DFT results

1. Ca2ScTaO6 (Fm-3m): r2SCAN crystallographic density D_x 5.206 g cm⁻³, average distance from each atom to its closest neighbor 2.143 Å, a 8.005 Å, Ca–neighbour distance averaged over the 12 closest atoms 2.831 Å
2. Th2C (Fd-3m): r2SCAN crystallographic density D_x 10.54 g cm⁻³, formation energy with respect to competing phases 51 meV/atom, cohesive energy 6.75 eV per atom, total density of states (TDOS) at E_F 0.84 per eV per atom
3. La3IrPt2Zn3 (P-62m): r2SCAN dip position in the reflection spectrum 520 nm, reflectivity at the dip 38 %
4. cuprite Cu2O(110) on top of orthorhombic Sc2Se3(001): r2SCAN+rVV10 with HSE06 band edges valence band lineup (film measured from the substrate) -0.16 eV, conduction band lineup (film measured from the substrate) 0.54 eV
5. CsCuZrSeS2 (Cmcm): r2SCAN+rVV10 a-axis electron effective mass 0.31 mₑ, effective mass of electrons along the crystallographic c axis 9.0 mₑ, m_e*[010] 12 mₑ
6. Bi2MnTiO6 (P1): r2SCAN+U K_0 65 GPa
7. YAgW2O8 (C2/m): HSE06 ion-clamped dielectric constant 4.17, refractive index (RI) 2.04, optical anisotropy Δn 0.096, below-bandgap Fresnel reflectance 0.117, electronic polarizability α_e 18.7 Å³ per formula unit
8. Sc2Te5O13 (P-1): HSE06 computed minimum direct energy gap 4.26 eV, computed band gap including spin-orbit coupling 4.05 eV, computed minimum vertical band gap in the presence of SOC 4.23 eV
9. KLiNp2Se4 (Cmcm): r2SCAN+rVV10 average K Bader charge 0.83 e, average Li Bader charge 0.87 e, average Np Bader charge 1.78 e, average Se Bader charge -1.31 e
10. Pb2MnWO6 (C2/m), all spins aligned parallel: r2SCAN computed band gap E_g 0.51 eV
11. Ti4SiN3 (P63/mmc), temp. 300 K: r2SCAN frequency at 50% cumulative lattice thermal conductivity 136 cm^-1, frequency at 90% cumulative lattice thermal conductivity 240 cm^-1
12. C9H17B9FeO2 (P-1): r2SCAN+rVV10 formation energy -0.14 eV per atom
13. Zn2GaAl (C2/m): HSE06 lowest ω_opt(Γ) (< 0 if imaginary) 66.77 cm^-1
14. 1T-NbSe2 (P-3m1): HSE06+D3(BJ) average DOS within approximately ±0.2 eV of the Fermi level 0.498 states/eV per atom, average electron speed at the Fermi level 5.421 10⁵ m/s
15. Ca6GaN5 (P63/mcm), calcium-site praseodymium: r2SCAN with HSE06 band edges (remark: 4f levels left out) (+/0) charge transition level above the VBM 1.60 eV, (+/0) charge transition level below the CBM 0.03 eV
16. Au(001)/TeO2(100) interface: r2SCAN+rVV10 with HSE06 band edges Schottky barrier height for electrons 2.05 eV
17. (TiO2)0.743(Nb2O5)0.047(TeO2)0.209 glass: r2SCAN+rVV10 (remark: a learned potential made the glass) k_min(300 K) in the Cahill-Pohl model 0.97 W/m-K, high-temperature k_min from the Cahill model 1.1 W/m-K, longitudinal acoustic velocity 5.15 km s⁻¹, transverse sound velocity v_t 2.83 km s⁻¹
18. monoclinic Pb2O3(100) grown on orthorhombic CaSnO3(001): r2SCAN+rVV10 W_sep 0.921 J m⁻², minimum atom–atom distance between film and substrate 2.25 Å, interface dipole barrier 0.274 eV
19. MgTi6S12 (C2/m): r2SCAN bare Drude plasma energy 2.32 eV, unscreened plasma energy (minimum over polarisation directions) 0.89 eV, lowest bulk plasmon energy 0.77 eV, optical transparency window width ΔE above the plasmon 0.08 eV, total solar absorptance of an opaque surface 67 %, daylight transmittance of a 10 nm film 46 %
20. Ag3AsSe4 (I-42m): r2SCAN+SOC (remark: The undoped crystal's own electrons and holes change the coefficient by 10 μV/K or more up to 10¹⁹ per cm³ at 300 K, up to 10²⁰ at 600 K and up to 10²⁰ at 900 K, and the second set's often at heavier doping and lower temperature too. Those values, of which some even have their sign reversed, hang on the gap, and on giving electrons and holes the same relaxation time. r2SCAN usually makes a gap too narrow. HSE06 gives these bands a gap of 0.56 eV) intrinsic Seebeck coefficient at 300 K with DOS scattering -12 uV/K, intrinsic Seebeck coefficient at 600 K with DOS scattering -4 uV/K, intrinsic Seebeck coefficient at 900 K with DOS scattering 5 uV/K
21. ZrPdGa5 (P4/mmm): r2SCAN ε_2^inter(0.5 eV) 69, ε_2^inter(0.75 eV) 43, ε_2^inter(1 eV) 29, ε_2^inter(1.25 eV) 22, ε_2^inter(1.5 eV) 21, ε_2^inter(2 eV) 24
22. Cu2FeSnS4 (P-42m): r2SCAN highest spin moment in any atom-centred sphere 3.21 Bohr magnetons
23. CsLa2CuSe3S (Cmcm): r2SCAN+rVV10 computed minimum direct energy gap 1.24 eV
24. DyMn2Si2 (I4/mmm): r2SCAN D(E_F) 0.38 per eV per atom